DFT results

Within DFT (PBEsol), CuInTe2 (I-42d) is found to have a volume of the conventional unit cell of 473.1 Å³ and a number of atoms in the cell of 16.
Within PET-OMAD-S (machine-learned potential), BaPO₃ (P2₁/c) is found to have a volume of the conventional unit cell of 351.1 Å³ and a number of formula units Z of 4.
B1-molybdenum mononitride was studied in vdW-DF-cx, where its volume of the conventional unit cell (8 atoms) equals 80.53 Å³.
Ga₂InTe₂ (Cm) was studied in r2SCAN meta-GGA, where its volume of the conventional unit cell equals 268.2 Å³ and its number of atoms in the cell equals 10.
Within r2SCAN+rVV10, InNa₃Te₂ (Pn3̄m) is found to have a volume of the conventional unit cell (Z = 2) of 400.7 Å³ and a volume per atom of 33.39 Å³.
Within r2SCAN meta-GGA, HgCdSe₂ (Pmn2₁) is found to have a volume of the conventional unit cell (8 atoms) of 233.7 Å³.
CdMgO₂ (P4̄m2) was studied in DFT (PBEsol), where its volume of the conventional unit cell equals 55.73 Å³, its number of formula units Z equals 1 and its volume per atom equals 13.93 Å³.
Within PET-OMat-S (machine-learned potential), tetragonal rutile stannic oxide is found to have a volume of the conventional unit cell (6 atoms) of 75.77 Å³ and a volume per atom of 12.63 Å³.
TaZn (Pmna) was studied in r2SCAN meta-GGA, where its volume of the conventional unit cell (Z = 20) equals 622.4 Å³ and its volume per atom equals 15.56 Å³.
Within r2SCAN+rVV10, tripotassium phosphide (P6₃/mmc) is found to have a volume of the conventional unit cell of 274.0 Å³ and a number of atoms in the cell of 8.
Within r2SCAN+rVV10, cubic antiperovskite Ca₃NP is found to have a volume of the conventional unit cell of 103.7 Å³ and a number of formula units Z of 1.
Within r2SCAN meta-GGA, Mg₂BaN₂O₈ (P3̄) is found to have a volume of the conventional unit cell (Z = 1) of 174.6 Å³.
Within HSE06 hybrid DFT, TaHfO₃N (P2₁) is found to have a volume of the conventional unit cell (12 atoms) of 133.4 Å³ and a volume per atom of 11.12 Å³.
ZnCaGe (P4/nmm) was studied in vdW-DF-cx, where its volume of the conventional unit cell (Z = 2) equals 124.5 Å³.
MgBaPH (P4/nmm) was studied in HSE06 hybrid DFT, where its volume of the conventional unit cell equals 175.9 Å³ and its number of formula units Z equals 2.
Within r2SCAN+D4, PtSbTe3 (R-3m) is found to have a volume of the conventional unit cell (hexagonal axes) of 823.8 Å³ and a number of formula units Z of 6.